Calculations on hexagonal Ba2RhCuSb2 [#187] with r2SCAN+rVV10 yield an EFG tensor eigenvalue V_zz for Ba of -7.60 ×10²¹ V/m², an asymmetry parameter of the electric field gradient at Ba of 0.00, a Ba quadrupolar coupling constant C_Q (absolute value) of 43.4 MHz, a highest Ba NQR frequency of 21.7 MHz, an EFG tensor eigenvalue V_zz for Rh of 4.96 ×10²¹ V/m² and an asymmetry parameter of the electric field gradient at Rh of 0.00. With r2SCAN+rVV10, we obtain for tetragonal Sr2InBi5 [#139] an EFG tensor eigenvalue V_zz for Sr of -1.11 ×10²¹ V/m², an asymmetry parameter of the electric field gradient at Sr of 0.96, a Sr quadrupolar coupling constant C_Q (absolute value) of 8.20 MHz, a highest Sr NQR frequency of 1.26 MHz, an EFG tensor eigenvalue V_zz for In of 4.34 ×10²¹ V/m² and an asymmetry parameter of the electric field gradient at In of 0.00. With r2SCAN+rVV10, we obtain for monoclinic Li2Sn5Cl12 [#12] an EFG tensor eigenvalue V_zz for Li of -0.031 ×10²¹ V/m², an asymmetry parameter of the electric field gradient at Li of 0.08, a Li quadrupolar coupling constant C_Q (absolute value) of 0.030 MHz and a highest Li NQR frequency of 0.015 MHz. Calculations on Ni14PtZn [Amm2] with DFT (r2SCAN) yield an EFG tensor eigenvalue V_zz for Zn of -2.77 ×10²¹ V/m², a Zn quadrupolar coupling constant C_Q (absolute value) of 8.16 MHz and a highest Zn NQR frequency of 2.43 MHz.